Crystal & Symmetry & Functional & Result \\
\hline
Cu3NbTe2S2 & Cmm2 & DFT-r2SCAN & crystallographic density Dx 5.33 g/cm³; decomposition energy (negative if stable) 15 meV per atom; cohesion energy 4.11 eV per atom \\
CrCo₃ & No. 187 & OFR2 & crystallographic density Dx 9.11 g/cm³; density of states at the Fermi level 1.11 per eV per atom \\
WCu3 & P-3m1 & DFT-r2SCAN & crystallographic density Dx 11.99 g/cm³; decomposition energy (negative if stable) 290 meV per atom; cohesion energy 4.62 eV per atom; density of states at the Fermi level 0.56 per eV per atom \\
Li₂ZrN₂ & No. 166 & DFT-r2SCAN & crystallographic density Dx 4.22 g/cm³; cohesion energy 4.63 eV per atom \\
Sc2Hf3N4 & R-3m & DFT-r2SCAN & crystallographic density Dx 9.86 g/cm³; cohesion energy 6.98 eV per atom; density of states at the Fermi level 0.425 per eV per atom \\
PrFeB₄ & No. 55 & DFT-r2SCAN & crystallographic density Dx 6.28 g/cm³; density of states at the Fermi level 0.20 per eV per atom \\
Rh₆AgGa₅ & No. 65 & DFT-r2SCAN & crystallographic density Dx 10.74 g/cm³; decomposition energy (negative if stable) 1 meV per atom; cohesion energy 4.75 eV per atom; density of states at the Fermi level 0.23 per eV per atom \\
BaPtSb & No. 187 & DFT-r2SCAN & crystallographic density Dx 8.42 g/cm³; decomposition energy (negative if stable) -65 meV per atom; cohesion energy 4.50 eV per atom; density of states at the Fermi level 0.60 per eV per atom \\